palladium oxide PdO2 [#166] by r²SCAN + spin-orbit coupling => valence spin splitting 0.00 meV, valence spin splitting coefficient α 0.00 eV Å, conduction spin splitting 0.00 meV, conduction spin splitting coefficient α 0.00 eV Å
SrAsO3 [#1] by r²SCAN + spin-orbit coupling => valence spin splitting 6 meV, conduction spin splitting 0.00 meV, conduction spin splitting coefficient α 0.06 eV Å
RbCu2Br3 [Cmcm] by r²SCAN + spin-orbit coupling => valence spin splitting 0.00 meV, valence spin splitting coefficient α 0.00 eV Å, conduction spin splitting 0.00 meV, conduction spin splitting coefficient α 0.00 eV Å
Ba4As2O [#107] by r²SCAN + spin-orbit coupling => valence spin splitting 0.00 meV, conduction spin splitting 0.00 meV